[rev-vdW-DF2] ZrPtS3Se (P3m1) (remark: doubtful: it relaxed to a cell whose proportions differ from the given one's by over 8%): cell volume (6 atoms) = 127.8 Å³, volume per atom = 21.30 Å³
[DFT-r2SCAN] TiNi2Cu (P4/mmm): unit cell volume (Z = 1) = 47.64 Å³, volume per atom = 11.91 Å³
[PET-MAD-S 1.6 (machine-learned potential)] caesium bismuth bromide perovskite: cell volume V = 553.9 Å³, number of atoms in the cell = 14
[SevenNet-0 (machine-learned potential)] SrZn2As2 (P-3m1): conventional cell volume = 115.8 Å³, number of formula units Z = 1